1. Tl₂AgCuF₈ (P1̄): DFT-r2SCAN density of states at the Fermi energy including spin-orbit interaction 0.14 per eV per atom
2. La₂ScPt₄Zn₃ (P4̄m2): DFT-r2SCAN density of states at the Fermi energy including spin-orbit interaction 0.49 per eV per atom, cohesive energy with SOC 4.60 eV/atom
3. MnAuTe2 (P21/m): r²SCAN+rVV10 density of states at the Fermi energy including spin-orbit interaction 0.29 per eV per atom
4. Sc₅Te₃ (P6₃/mcm): DFT-r2SCAN density of states at the Fermi energy including spin-orbit interaction 0.56 per eV per atom
5. La₂₁Mn₈C₁₂Sb₇ (Fm3̄m): DFT-r2SCAN density of states at the Fermi energy including spin-orbit interaction 0.50 per eV per atom
6. Sr₂Y₃Sn₄ (P2₁/c): DFT-r2SCAN density of states at the Fermi energy including spin-orbit interaction 0.23 per eV per atom
7. MgBi (C2/m): r²SCAN+rVV10 density of states at the Fermi energy including spin-orbit interaction 0.33 per eV per atom
8. IrInGe (Pnma): DFT-r2SCAN density of states at the Fermi energy including spin-orbit interaction 0.41 per eV per atom
9. UNiP₂ (I4/mmm): DFT-r2SCAN density of states at the Fermi energy including spin-orbit interaction 0.65 per eV per atom
10. AgAu5Si (P4/mmm): DFT-r2SCAN density of states at the Fermi energy including spin-orbit interaction 0.30 per eV per atom
11. Sc₆As₂Te₃S (C2/m): DFT-r2SCAN density of states at the Fermi energy including spin-orbit interaction 0.44 per eV per atom
12. NiPd₃Pt₄ (C2/m): DFT-r2SCAN density of states at the Fermi energy including spin-orbit interaction 1.26 per eV per atom
13. Co2Pt2O7 (Fd-3m): r²SCAN+U density of states at the Fermi energy including spin-orbit interaction 0.37 per eV per atom
14. ScHfGa4 (Immm): DFT-r2SCAN density of states at the Fermi energy including spin-orbit interaction 0.27 per eV per atom
15. Ti₂Te₃ (R3̄c): r²SCAN+rVV10 density of states at the Fermi energy including spin-orbit interaction 0.42 per eV per atom
16. BaAu₅In (R3̄m): DFT-r2SCAN density of states at the Fermi energy including spin-orbit interaction 0.31 per eV per atom
17. Nd2Zn5Sn (Cmcm): DFT-r2SCAN density of states at the Fermi energy including spin-orbit interaction 0.40 per eV per atom
18. ZrRhPtZn (I4̄m2): DFT-r2SCAN density of states at the Fermi energy including spin-orbit interaction 0.30 per eV per atom, cohesive energy with SOC 5.26 eV/atom
19. NbAu₃ (P4/mmm): DFT-r2SCAN density of states at the Fermi energy including spin-orbit interaction 0.56 per eV per atom
20. Pt₄Ag₃ (Cm): DFT-r2SCAN density of states at the Fermi energy including spin-orbit interaction 0.74 per eV per atom
21. LiTeI₄ (Cccm): r²SCAN+rVV10 density of states at the Fermi energy including spin-orbit interaction 0.15 per eV per atom
22. SrInSn₄ (F4̄3m): DFT-r2SCAN density of states at the Fermi energy including spin-orbit interaction 0.52 per eV per atom
23. Pd₃PtSe₈ (R3̄m): r²SCAN+rVV10 density of states at the Fermi energy including spin-orbit interaction 0.19 per eV per atom
24. CaZrSb (P4/nmm): r²SCAN+rVV10 density of states at the Fermi energy including spin-orbit interaction 0.27 per eV per atom
25. HgS (P4₂/mnm): r²SCAN+rVV10 density of states at the Fermi energy including spin-orbit interaction 0.002 per eV per atom
26. SmIrSi₃ (I4mm): DFT-r2SCAN density of states at the Fermi energy including spin-orbit interaction 0.26 per eV per atom
27. W₂Fe₂₁P₆ (Fm3̄m): DFT-r2SCAN density of states at the Fermi energy including spin-orbit interaction 0.61 per eV per atom, cohesive energy with SOC 4.69 eV/atom
28. ThGe₂ (Cmmm): DFT-r2SCAN density of states at the Fermi energy including spin-orbit interaction 0.31 per eV per atom
29. AlSnPo (R3̄m): r²SCAN+rVV10 density of states at the Fermi energy including spin-orbit interaction 0.00 per eV per atom
30. NiI₃ (C2/m): r²SCAN+U+rVV10 density of states at the Fermi energy including spin-orbit interaction 0.35 per eV per atom
31. Th2IrI2 (C2/m): r²SCAN+rVV10 density of states at the Fermi energy including spin-orbit interaction 0.57 per eV per atom
32. Ti6MoIr5 (Cmmm): DFT-r2SCAN density of states at the Fermi energy including spin-orbit interaction 0.62 per eV per atom